ordered Al₁.₅Ga₀.₅SiO₅ (space group Cm, no. 8) by DFT-r2SCAN → cell volume 301.1 Å³, number of atoms in the cell 32
D024 TiPt₃ by PET-OMat-S (machine-learned potential) → conventional cell volume 245.6 Å³, number of atoms in the cell 16, volume per atom 15.35 Å³
AgBi₂GeTe₄ (space group P2/m, no. 10) by r2SCAN+rVV10 → volume of the unit cell (Z = 1) 233.4 Å³
Gd3Co7B2 (space group R-3m) by DFT-r2SCAN → cell volume (hexagonal axes) 474.8 Å³, number of formula units Z 3